First-principles data

1. Na2MgHfO4 in P2/m: r²SCAN mean Bader atomic volume of sodium 7.8 Å³, mean Bader atomic volume of magnesium 4.8 Å³, mean Bader atomic volume of hafnium 9.9 Å³, mean Bader atomic volume of oxygen 15.4 Å³
2. garnet-type Co₃Al₂Si₃O₁₂: r2SCAN+U Neel temperature 11 K, mean-field transition temperature TMF 15 K, asymptotic Curie temperature 3.9 K, magnon energy bandwidth 3.6 meV, highest magnon speed 0.62 km s⁻¹
3. Fm-3m Pt(110) on R-3m TlBiTe2(0001): r2SCAN+rVV10 minimum distance across the interface d_min 2.56 angstrom, interface dipole Δ 1.86 eV
4. trigonal BaSr₂Sb₂ in P3̄m1, p-type transport: r2SCAN + SOC (remark: The undoped crystal's own electrons and holes change the coefficient by 10 μV/K or more up to 10¹⁸ per cm³ at 900 K, and the second set's often at heavier doping and lower temperature too. Those values hang on the gap, and on giving electrons and holes the same relaxation time. r2SCAN usually makes a gap too narrow. HSE06 gives these bands a gap of 1.58 eV) peak τ-scaled power factor σS²/τ at room temperature under the constraint abs(S) ≥ 100 μV K⁻¹ 7.8 ×10¹⁰ W/(m K² s)
5. monoclinic Ag₂AuF₃ in C2/m: r²SCAN plasma frequency 1.50 eV, √⟨v_F²⟩ 2.53 ×10⁵ m/s, ρ0 × λ 62.4 ×10⁻¹⁶ Ω m², smallest intraband plasma frequency 0.57 eV, plasma frequency along the direction where it is highest 2.34 eV, product of resistivity and electron mean free path along the most favourable axis 27.7 ×10⁻¹⁶ Ω m²
6. tetragonal Zr₂Co₂Ir₂ZnIn in P4̄m2: r²SCAN largest local spin moment inside an integration sphere 1.46 μB, mean spin-splitting energy over the uppermost 1 eV of the occupied bands 0.053 eV, mean spin splitting ⟨ΔEs⟩ of the empty bands (lowest 1 eV) 0.11 eV, maximal spin polarization P of the charge current 7 %, min E(other magnetic orders) − min E(altermagnetic orders) 1.6 meV per magnetic atom
7. orthorhombic LaCu₂O₃ in Cmmm: r2SCAN+U B0 128 GPa
8. rhombohedral Ge₃C in R3̄m: HSE06 formation enthalpy 0.60 eV per atom
9. AlInAs₂(100) [zincblende (110)] grown on Gd₃BiO₃(100): r2SCAN+rVV10 ideal work of separation (W_sep) 1.42 J/m^2, minimum distance across the interface d_min 1.80 angstrom, interface dipole Δ 1.50 eV
10. ε-indium monoselenide: r2SCAN+rVV10 and r2SCAN longitudinal e_max 0.00 C m⁻², maximum longitudinal piezoelectric coefficient d33* 0.1 pC/N, largest shear piezoelectric modulus d 0.2 pC/N, hydrostatic charge coefficient dh (absolute value) 0.0 pC/N, largest longitudinal open-circuit electric field per unit uniaxial stress 1.0 mV m/N, maximum thickness-mode electromechanical coupling coefficient k_t² 0.0 %
11. monoclinic AgBi₂GeTe₄ in P2/m: r2SCAN+rVV10 N(EF) with SOC 0.54 per eV per atom
12. rhombohedral Ba₂Rh₂Ga in R3̄m: r2SCAN+rVV10 orbital-resolved DOS at EF for Ba 5d (eV⁻¹ per Ba atom) 0.32, orbital-resolved DOS at EF for Rh 4d (eV⁻¹ per Rh atom) 0.21, orbital-resolved DOS at EF for Ga 4s (eV⁻¹ per Ga atom) 0.043, orbital-resolved DOS at EF for Ga 4p (eV⁻¹ per Ga atom) 0.27
13. NaCaSiO3(OH) in P21, interstitial Si: r2SCAN with HSE06 band edges number of unpaired electrons per defect of charge +4 0.00, number of unpaired electrons per defect of charge +2 0.00, number of unpaired electrons per defect of charge 0 0.00, number of unpaired electrons per defect of charge -1 1, number of unpaired electrons per defect of charge -2 0.00
14. tetragonal HfTiZnGa in I4̄m2: HSE03+SOC atomic volume 16.9 Å3/atom
15. rhombohedral NbTeSe in R3m: r2SCAN+rVV10 imaginary part of the interband dielectric function at 3 eV 8.1, imaginary part of the interband dielectric function at 5 eV 11
16. LiMgAs in F-43m, holes: HSE06 + SOC thermopower at 600 K for a doping level of 1e+18 cm⁻³ 628 μV/K, thermopower at 600 K for a doping level of 1e+19 cm⁻³ 431 μV/K, thermopower at 600 K for a doping level of 1e+20 cm⁻³ 244 μV/K, thermopower at 600 K for a doping level of 1e+21 cm⁻³ 103 μV/K